{"compound": "fcc barium", "method": "revPBE", "unit-cell volume (4 atoms) [Å³]": 224.9}
{"compound": "Hg3ZnSe2Te2", "space_group": "R3m", "method": "DFT (r2SCAN)", "volume of the unit cell (hexagonal axes, 24 atoms) [Å³]": 739.8}
{"compound": "SrPb3S4", "space_group": "Pm-3m", "method": "DFT (LDA)", "unit cell volume [Å³]": 200.6, "number of atoms in the cell": 8, "volume per atom [Å³]": 25.07}
{"compound": "silver yttrium molybdate (YAgMo2O8)", "space_group": "P-3m1", "method": "DFT-PBEsol", "volume of the conventional unit cell (Z = 1) [Å³]": 197.5, "volume per atom [Å³]": 16.46}
{"compound": "LuPd5Al4", "space_group": "P4/mmm", "method": "HSE03", "cell volume [Å³]": 153.4, "number of atoms in the cell": 10}
{"compound": "ZrTi35N42", "space_group": "P1", "method": "DFT (r2SCAN)", "unit cell volume (78 atoms) [Å³]": 794.0, "volume per atom [Å³]": 10.18}
{"compound": "MnTe", "space_group": "P63/mmc", "method": "DFT (LDA)", "cell volume (4 atoms) [Å³]": 86.06}
{"compound": "sodium cyanate (NaOCN)", "space_group": "P6_3mc", "method": "DFT (r2SCAN)", "volume of the conventional unit cell [Å³]": 111.4, "number of formula units Z": 2}
{"compound": "Hf6NTe2", "space_group": "P21", "method": "DFT (r2SCAN)", "volume of the unit cell [Å³]": 828.4, "number of formula units Z": 4, "volume per atom [Å³]": 23.01}
{"compound": "Y2Pt2Cu", "space_group": "Immm", "method": "hybrid DFT (HSE06)", "conventional cell volume [Å³]": 202.1, "number of formula units Z": 2}
{"compound": "RhCo2Fe9", "space_group": "P4/mmm", "method": "DFT-PBEsol", "conventional cell volume [Å³]": 122.1, "number of atoms in the cell": 12, "volume per atom [Å³]": 10.17}
{"compound": "La2GeI2", "space_group": "P-3m1", "method": "r²SCAN+rVV10", "unit cell volume [Å³]": 188.3, "number of formula units Z": 1}
{"compound": "NdGaO3", "space_group": "Pnma", "method": "r²SCAN+D3", "unit cell volume [Å³]": 229.4, "number of formula units Z": 4}
{"compound": "Sr2CaRu3O9", "space_group": "P4/mmm", "method": "SevenNet-l3i5 (machine-learned potential)", "unit cell volume [Å³]": 187.1, "number of formula units Z": 1}
{"compound": "MgCdZn8O10", "space_group": "P3m1", "method": "MACE-MPA-0 (machine-learned potential)", "cell volume V [Å³]": 255.8, "number of formula units Z": 1}
{"compound": "HfTi2Ni3PdAs4", "space_group": "Pm", "method": "DFT (r2SCAN)", "unit-cell volume [Å³]": 170.9, "number of atoms in the cell": 11, "volume per atom [Å³]": 15.54}
{"compound": "zinc manganite (ZnMn2O4)", "space_group": "Imma", "method": "DFT-PBE", "unit-cell volume (Z = 4) [Å³]": 305.1, "volume per atom [Å³]": 10.90}
{"compound": "Cd4S3Se", "space_group": "R3m", "method": "DFT (r2SCAN)", "cell volume (hexagonal axes) [Å³]": 629.1, "number of formula units Z": 3, "volume per atom [Å³]": 26.21}
{"compound": "Fe3Ni2", "space_group": "Immm", "method": "MEAM (force field)", "remark": "doubtful: it relaxed to a cell whose proportions differ from the given one's by over 8%", "volume of the unit cell [Å³]": 115.5, "number of formula units Z": 2, "volume per atom [Å³]": 11.55}
{"compound": "Rh2OS2", "space_group": "R-3m", "method": "r²SCAN+rVV10", "unit cell volume (hexagonal axes) [Å³]": 219.1, "number of formula units Z": 3, "volume per atom [Å³]": 14.61}
{"compound": "chalcopyrite MgSnAs2", "space_group": "I-42d", "method": "WC", "conventional cell volume (Z = 4) [Å³]": 450.2}
{"compound": "melilite Sr2CoGe2O7", "method": "r²SCAN+U", "unit-cell volume (24 atoms) [Å³]": 356.6}
{"compound": "Zr2Ti3C4N", "space_group": "Immm", "method": "DFT (r2SCAN)", "unit cell volume (Z = 2) [Å³]": 224.8}
{"compound": "NpSn3", "space_group": "P4/mmm", "method": "DFT (LDA)", "volume of the unit cell (Z = 1) [Å³]": 92.49}